Simulation summary

r²SCAN run on Li₂TlI₂Cl (space group I4̄2m, tetragonal) finished: cell volume = 744.9 Å³, number of atoms in the cell = 24, volume per atom = 31.04 Å³
MACE-MPA-0 (machine-learned potential) run on CuIn (space group Imma) finished: cell volume = 145.5 Å³, number of atoms in the cell = 8
PBEsol run on CsK2InCl6 (space group R-3) finished: cell volume (hexagonal axes, 30 atoms) = 1013 Å³, volume per atom = 33.75 Å³
HSEsol run on TaCuGeSi (space group P4/nmm, tetragonal) finished: cell volume = 113.4 Å³, number of atoms in the cell = 8, volume per atom = 14.17 Å³
r²SCAN run on BaTcO3 (space group P63/mmc) finished: cell volume = 276.6 Å³, number of formula units Z = 4, volume per atom = 13.83 Å³
PBEsol run on Zr₄Ti₂Ge₃ (space group Amm2, orthorhombic) finished: cell volume (Z = 2) = 337.1 Å³
PBE run on TaTi₃O₈ (space group Cmmm, orthorhombic) finished: cell volume = 266.0 Å³, number of formula units Z = 2
HISS run on TiCo2Al3 (space group P4/mmm) finished: cell volume = 75.19 Å³, number of atoms in the cell = 6, volume per atom = 12.53 Å³
r2SCAN+D3(BJ) run on AlTaS₄ (space group P2/m, monoclinic) finished: cell volume = 121.2 Å³, number of atoms in the cell = 6
PET-OMAD-S (machine-learned potential) run on barium hydride chloride (space group P6₃/mmc, hexagonal) finished: cell volume (Z = 2) = 135.2 Å³
rigid-ion Morse (force field) run on SnGeO4 (space group F-43m) finished: cell volume (24 atoms) = 592.2 Å³
BEEF-vdW run on Y4Sb3Te (space group Pmm2) finished: cell volume (8 atoms) = 247.4 Å³, volume per atom = 30.92 Å³
r2SCAN+rVV10 run on L12 Fe₃Ga finished: cell volume (4 atoms) = 47.80 Å³
r²SCAN run on Cs₂KYbF₆ (space group Fm3̄m, cubic) finished: cell volume (40 atoms) = 824.8 Å³
AM05 run on A15 Nb3Ge (space group Pm-3n) finished: cell volume (Z = 2) = 132.4 Å³
r2SCAN+D3(BJ) run on GaBr₂I (space group P1̄, triclinic) finished: cell volume = 284.2 Å³, number of atoms in the cell = 8
CHGNet 0.3.0 (machine-learned potential) run on SrV2O6 (space group C2/m) finished: cell volume = 313.5 Å³, number of atoms in the cell = 18
SG4 run on Zr₄Nb₅ (space group P3̄m1, trigonal) finished: cell volume = 174.5 Å³, number of atoms in the cell = 9
r²SCAN run on Li₃Mg₂PaSe₆ (space group C2/m, monoclinic) finished: cell volume (Z = 2) = 514.1 Å³
SevenNet-l3i5+D3(BJ) (machine-learned potential) run on elpasolite Cs2NaLaCl6 (space group Fm-3m) finished: cell volume (Z = 4) = 1322 Å³
r2SCAN+D3(BJ) run on BaSrAgB₂S₆ (space group Cm, monoclinic) finished: cell volume (22 atoms) = 483.3 Å³, volume per atom = 21.97 Å³
r2SCAN+rVV10 run on C26H10F2N4Se2 (space group P-1) finished: cell volume = 488.4 Å³, number of formula units Z = 1
MACE-MPA-0 (machine-learned potential) run on TaMoN₂ (space group P3̄m1, trigonal) finished: cell volume = 42.09 Å³, number of atoms in the cell = 4
PET-OMAD-S (machine-learned potential) run on Ta₂Nb₄C₃ (space group P3̄m1, trigonal) finished: cell volume (9 atoms) = 123.8 Å³, volume per atom = 13.75 Å³